1. trigonal CdZn2Te3 (P3m1, trigonal): DFT-LDA unit cell volume 174.2 Å³, number of atoms in the cell 6, volume per atom 29.03 Å³
2. trigonal Zn2SSe (P3m1, trigonal): Stillinger-Weber (force field) unit cell volume 85.71 Å³, number of formula units Z 1
3. TiCo2Si (Fm-3m): DFT (PBEsol) unit-cell volume 183.5 Å³, number of atoms in the cell 16, volume per atom 11.47 Å³
4. Ca3Sn5 (Cmcm): SevenNet-0 (machine-learned potential) unit cell volume 911.4 Å³, number of formula units Z 4
5. orthorhombic Eu2AuGe3 (Fmmm, orthorhombic): r2SCAN meta-GGA cell volume 1130 Å³, number of formula units Z 8, volume per atom 23.55 Å³
6. tetragonal NaPa(AsO4)2 (I-4m2, tetragonal): r2SCAN meta-GGA cell volume 312.5 Å³, number of formula units Z 2, volume per atom 13.02 Å³
7. tetragonal FeCoGe4 (P4/nbm, tetragonal): r2SCAN meta-GGA cell volume 170.5 Å³, number of formula units Z 2
8. triclinic C20H18N2O2S2 (P-1, triclinic): r2SCAN+rVV10 unit cell volume 407.9 Å³, number of atoms in the cell 44
9. tetragonal MgNb2Rh3 (P4/mmm, tetragonal): r2SCAN meta-GGA unit cell volume (6 atoms) 92.49 Å³
10. tetragonal Re2Ir3Zn (P4/mmm, tetragonal): DFT (PBEsol) unit cell volume (6 atoms) 84.42 Å³
11. Hf4C3O (R-3m): r2SCAN meta-GGA cell volume (hexagonal axes, Z = 3) 297.4 Å³
12. cubic ScB12 (Fm-3m, cubic): RPBE cell volume V (52 atoms) 408.1 Å³
13. β-Ti3Au: r2SCAN meta-GGA unit cell volume (8 atoms) 131.8 Å³
14. Pt: DFT (PBE) cell volume V (4 atoms) 62.59 Å³
15. Pt3Ir2Al (Cmmm): MACE-MPA-0 (machine-learned potential) cell volume (24 atoms) 356.8 Å³
16. hexagonal ZrBe2 (P63/mmc, hexagonal): r2SCAN meta-GGA unit cell volume (Z = 2) 81.84 Å³